DFT results

formula	space group	case	theory	remark	result
HgAgTlF₆	P4₂nm	-	r2SCAN	-	average atomic basin volume of thallium from Bader analysis 15.6 Å3; average atomic basin volume of silver from Bader analysis 20.0 Å3; average atomic basin volume of mercury from Bader analysis 19.1 Å3; average atomic basin volume of fluorine from Bader analysis 15.8 Å3
Sc₂GeTe₄	R3̄m	-	G0W0@r²SCAN	-	computed QP gap at the G0W0 level 1.23 eV
(100) Al₂PbO₄ surface	Ama2	top layer PbO, then AlO, from the bulk band edges	r2SCAN	-	surface electron affinity χ 2.1 eV
melt-quenched amorphous GeTeSe (atomic ratio Ge:Te:Se = 32:33:35)	-	-	r²SCAN+rVV10	a learned potential made the glass	⟨Z*⟩ of Ge 2.26 e; ⟨Z*⟩ of Se -1.51 e; ⟨Z*⟩ of Te -0.59 e
InPt₂Y	Amm2	-	r2SCAN	-	ρλ along the worst axis 42.7 ×10⁻¹⁶ Ω m²
ZnNiLu₂	Amm2	-	r²SCAN+rVV10	-	atomic volume 20 Å³/atom
Tl₂KSeF	P2₁/m	-	r²SCAN+rVV10	-	computed smallest direct band-gap energy Eg,dir 1.97 eV; computed Eg (with SOC) 1.22 eV
VPbTlCl₆	P312	-	r²SCAN+U+rVV10	-	ΔEf -1.3 eV atom⁻¹
Ta2Se	P4/nmm	-	isotropic Eliashberg theory in PBEsol, with spin-orbit coupling	-	Tc (iso. Eliashberg, w/ SOC) 4.0 K
Ga₂AgCu₂Sc	P3̄m1	-	r2SCAN	-	bulk modulus B 106 GPa
Tc2P3	C2/m	-	HSE06 + SOC	-	undoped thermopower at 300 K with ∇T along the direction of best electrical conduction 1 μV/K; undoped thermopower at 600 K with ∇T along the direction of best electrical conduction -1 μV/K; undoped thermopower at 900 K with ∇T along the direction of best electrical conduction -2 μV/K; thermopower S at 300 K (undoped, direction of second-highest electrical conductivity) 3 μV/K; thermopower S at 600 K (undoped, direction of second-highest electrical conductivity) 9 μV/K; thermopower S at 900 K (undoped, direction of second-highest electrical conductivity) 14 μV/K
VTiMnSe₄	Cm	-	r²SCAN+U and PBEsol+U	-	maximum TSM electromechanical coupling k² 4.1 %; maximum effective transverse piezoelectric stress constant of a clamped thin film 0.80 C/m2; maximum harvesting FOM (e31,f)²/(ε_0ε_r) 3.4 GPa
Hf₁₅CaO₃₁	P1	-	r2SCAN	-	electron occupation of the 5d subshell per hafnium atom 1.7; Hf 5d-band center vs. VBM (occupied states) -3.35 eV; electron occupation of the 2p subshell per oxygen atom 5.0; O 2p-band center vs. VBM (occupied states) -2.35 eV
Fe₅MoV₆	Immm	-	r2SCAN	-	average atomic basin volume of vanadium from Bader analysis 10.7 Å3; average atomic basin volume of molybdenum from Bader analysis 17.9 Å3; average atomic basin volume of iron from Bader analysis 14.7 Å3
Sr3Pd3Ga	C2/m	-	r2SCAN	-	electric field gradient Vzz at Ga 3.09 ×10²¹ V/m²; asymmetry parameter η of the Ga EFG tensor 0.25; absolute value of eQV_zz/h at the gallium nucleus 12.8 MHz; maximum gallium nuclear quadrupole resonance (NQR) frequency 6.46 MHz
W₃FeCeO₁₂	P1̄	-	r²SCAN+U	-	convex hull distance ΔE_hull 5 meV atom⁻¹; ρ 6.84 g/cm³